crystal	symmetry	case	theory	result	experiment
tetragonal Ir4TiY2Si3	P-4m2, No. 115	-	r2SCAN	formation energy -1.1 eV/atom	-
triclinic C11H6ClMnO4S	P-1, No. 2	-	r²SCAN+rVV10	field gradient Vzz (Mn) -3.26 ×10²¹ V/m²; field gradient's asymmetry (Mn) 0.24; quadrupole coupling size (Mn) 26.0 MHz; highest NQR line (Mn) 7.72 MHz; field gradient Vzz (S) 15.4 ×10²¹ V/m²; field gradient's asymmetry (S) 0.86	-
rhombohedral Nb2Ti3Sr4O15	R-3m, No. 166	-	r2SCAN	elastic constant (C11) 336 GPa; elastic constant (C12) 116 GPa; elastic constant (C13) 124 GPa; elastic constant (C33) 344 GPa; elastic constant (C44) 129 GPa; elastic constant (C14) -12.7 GPa	-
cubic CdSe	Fm-3m, No. 225	-2% biaxial strain in the (001) plane	optB88-vdW	computed band gap 0.0 eV	unstrained CdSe (α, P63mc): band gap 1.74 eV (298 K)
cubic AlCu2Mg	Fm-3m, No. 225	-	r2SCAN	shear modulus 56.0 GPa; Young's modulus 143 GPa; Poisson ratio 0.28; density 5.37 g/cm³; hydrostatic bulk modulus 107 GPa; universal anisotropy index 2.0	-
tetragonal Ba6Ga2O10	I4/m, No. 87	-	r2SCAN	formation energy -2.5 eV/atom	-
cubic perovskite PuBaO3	-	-	HSE06	computed least direct gap 3.69 eV	-
rhombohedral Cd3Ag2P10	R3m, No. 160	substitutional Si on the P site, site 3a at 0 0 0.53, in the growth that favours it most	r²SCAN with HSE06 band edges	formation energy with Fermi level at valence band top (charge +1) 1.42 eV; formation energy with Fermi level at valence band top (charge 0) 1.12 eV; formation energy with Fermi level at valence band top (charge -1) 1.69 eV	-
orthorhombic GaIn3Ba	Cmcm, No. 63	-	r2SCAN	bulk modulus 43 GPa	-
tetragonal CaRbIBr2	P4mm, No. 99	-	r²SCAN+rVV10	mean Bader charge (Rb) 0.88 e; mean Bader charge (Ca) 1.54 e; mean Bader charge (I) -0.79 e; mean Bader charge (Br) -0.82 e	-
orthorhombic LaGe	Cmcm, No. 63	-	r2SCAN	elastic constant (C44) 29.2 GPa; elastic constant (C55) 71.5 GPa; elastic constant (C66) 38.3 GPa	-
GdBr2F	P63/mmc	-	r²SCAN+rVV10	energy above hull 0.0 meV/atom; cohesive energy 4.95 eV/atom; density 5.74 g/cm³	-
orthorhombic Y3La5	Cmmm, No. 65	-	r2SCAN	shear modulus 16.6 GPa; Young's modulus 42.0 GPa; Poisson ratio 0.26; density 5.58 g/cm³; hydrostatic bulk modulus 29.5 GPa; universal anisotropy index 1.4	-
orthorhombic Au4SiBi	Cmcm, No. 63	-	r2SCAN	field gradient Vzz (Si) 2.49 ×10²¹ V/m²; field gradient's asymmetry (Si) 0.55; field gradient Vzz (Bi) 10.2 ×10²¹ V/m²; field gradient's asymmetry (Bi) 0.99; quadrupole coupling size (Bi) 104 MHz; highest NQR line (Bi) 15.9 MHz	-
orthorhombic Co3Ca2SrN3	Cmmm, No. 65	-	r2SCAN	largest atomic moment 1.37 μB; magnetisation 0.00 T; lead of parallel spins over the best other order -313 meV per magnetic atom	-
tetragonal AgCu2La3	P4/mmm, No. 123	-	r2SCAN	elastic constant (C11) 80.8 GPa; elastic constant (C12) 41.5 GPa; elastic constant (C13) 43.9 GPa; elastic constant (C33) 77.5 GPa; elastic constant (C44) 21.8 GPa; elastic constant (C66) 21.1 GPa	-
NbN(100)/1L-phosphorene junction	-	-	r²SCAN+rVV10	unrelaxed work of separation 1.413 J/m²; spacing 2.766 Å; work function of the contact 3.275 eV; change of vacuum level on adding the sheet 0.887 eV	-
monoclinic MnPbRbBr5	C2/c, No. 15	-	r²SCAN+U+rVV10	band centre from the valence band top (filled shells, Mn 3d) -3.28 eV; electrons per atom (filled shells, Br 4p) 5.6; band centre from the valence band top (filled shells, Br 4p) -1.78 eV	-
CaPd4Bi	F-43m	-	r2SCAN	interband ε2 (3 eV) 12; interband ε2 (5 eV) 6.4	-
monoclinic AgRbSb2S4	C2, No. 5	-	SG4	lowest optical phonon at the zone centre (negative if imaginary) -43.43 cm⁻¹	-
diamond cubic Si	Fd-3m	S on Si's site next to Zn on Si's site	r2SCAN	binding energy (positive if they attract) (S_Si(+2) + Zn_Si(-1) → S_Si–Zn_Si(+1)) 2.00 eV; binding energy (positive if they attract) (S_Si(+1) + Zn_Si(-1) → S_Si–Zn_Si(0)) 2.29 eV	-
ScFeCo2C	P4/mmm	-	r2SCAN	resistivity times mean free path along worst axis 76.6 ×10⁻¹⁶ Ω m²	-
cubic IrZr	Pm-3m, No. 221	-	r2SCAN	unscreened plasma energy of free electrons 7.39 eV; lowest plasmon 10.68 eV; plasmonic quality −ε1/ε2 at 633 nm 0.70; sunlight absorbed by an opaque piece 36 %; daylight through a 10 nm film 52 %; mean interband ε2 from 800 to 2500 nm 22	-
orthorhombic ErSeO3Cl	Pnma, No. 62	at 300 K	r2SCAN	frequency below which heat is carried in 100 nm grains (50%) 48 cm-1; frequency below which heat is carried in 100 nm grains (90%) 172 cm-1	-